{"formula": "CdBe₃Se₂Te₂", "sg": "No. 42", "xc": "PBEsol", "unit cell volume (Z = 4) [Å³]": 700.7}
{"formula": "SnAu₂Mg", "sg": "No. 225", "xc": "r²SCAN+rVV10", "volume of the conventional unit cell [Å³]": 305.1, "number of atoms in the cell": 16, "volume per atom [Å³]": 19.07}
{"formula": "manganese silicon nitride", "sg": "No. 194", "xc": "PBEsol", "remark": "not the ground state", "volume of the conventional unit cell (Z = 2) [Å³]": 77.57}
{"formula": "InMg₂Ca", "sg": "No. 59", "xc": "r2SCAN", "conventional cell volume (Z = 2) [Å³]": 211.6}
{"formula": "CdAl2", "sg": "Fm-3m", "xc": "PBEsol", "volume of the conventional unit cell [Å³]": 248.3, "number of atoms in the cell": 12, "volume per atom [Å³]": 20.69}
{"formula": "tetragonal dimanganese antimonide", "sg": "No. 129", "xc": "SCAN", "volume of the unit cell [Å³]": 108.7, "number of atoms in the cell": 6}
{"formula": "ordered Hf₀.₅Zr₀.₅N", "sg": "No. 187", "xc": "PBE", "unit cell volume (4 atoms) [Å³]": 47.63, "volume per atom [Å³]": 11.91}
{"formula": "carbon", "sg": "No. 227", "xc": "PBE", "volume of the conventional unit cell [Å³]": 45.63, "number of atoms in the cell": 8, "volume per atom [Å³]": 5.704}
{"formula": "AlGa₂Ir₂CoTi₃", "sg": "No. 38", "xc": "r2SCAN", "volume of the conventional unit cell (18 atoms) [Å³]": 261.4}
{"formula": "Mo₂NbC₂", "sg": "No. 166", "xc": "PBEsol", "volume of the conventional unit cell (hexagonal axes) [Å³]": 176.5, "number of atoms in the cell": 15}
{"formula": "Zn₂SeTe", "sg": "No. 160", "xc": "HSE06", "unit cell volume (hexagonal axes) [Å³]": 624.9, "number of formula units Z": 6}
{"formula": "AgNCO", "sg": "No. 160", "xc": "vdW-DF-cx", "remark": "doubtful: it relaxed to a cell whose proportions differ from the given one's by over 8%", "unit cell volume (hexagonal axes, 12 atoms) [Å³]": 170.9, "volume per atom [Å³]": 14.24}
{"formula": "C₁₇H₁₃ClCuN₄O₄", "sg": "No. 2", "xc": "r²SCAN+rVV10", "unit cell volume [Å³]": 799.2, "number of formula units Z": 2}
{"formula": "Cd₂SeTe", "sg": "No. 160", "xc": "PBEsol", "conventional cell volume (hexagonal axes) [Å³]": 370.4, "number of formula units Z": 3, "volume per atom [Å³]": 30.87}
{"formula": "GaAuMg", "sg": "No. 189", "xc": "r2SCAN", "unit cell volume [Å³]": 158.7, "number of formula units Z": 3, "volume per atom [Å³]": 17.63}
{"formula": "Zr₃MnN₅", "sg": "No. 12", "xc": "r2SCAN", "volume of the conventional unit cell (Z = 4) [Å³]": 464.0}
{"formula": "aluminum phosphide", "sg": "No. 136", "xc": "SCAN+rVV10", "unit cell volume (Z = 4) [Å³]": 170.3}
{"formula": "Ti₂CdCaO₆", "sg": "No. 146", "xc": "r2SCAN", "unit-cell volume (hexagonal axes) [Å³]": 358.8, "number of atoms in the cell": 30, "volume per atom [Å³]": 11.96}
{"formula": "CuErO₂", "sg": "No. 166", "xc": "r²SCANh", "unit-cell volume (hexagonal axes) [Å³]": 177.0, "number of atoms in the cell": 12}
{"formula": "TaZrHf₂Si₂", "sg": "No. 42", "xc": "PET-OMAD-S (machine-learned potential)", "cell volume (24 atoms) [Å³]": 424.7}
{"formula": "AuSrGe₃", "sg": "No. 107", "xc": "PET-OMAD-S (machine-learned potential)", "unit-cell volume (Z = 2) [Å³]": 212.2}
{"formula": "Zr₂Ge", "sg": "No. 140", "xc": "PET-MAD-S 1.6 (machine-learned potential)", "volume of the conventional unit cell [Å³]": 242.2, "number of atoms in the cell": 12}
{"formula": "ZrAuCu4", "sg": "F-43m", "xc": "PBEsol", "unit cell volume [Å³]": 325.6, "number of formula units Z": 4}
{"formula": "Nb₃WS₇Te", "sg": "No. 6", "xc": "r²SCAN+rVV10", "unit cell volume (Z = 1) [Å³]": 243.9, "volume per atom [Å³]": 20.33}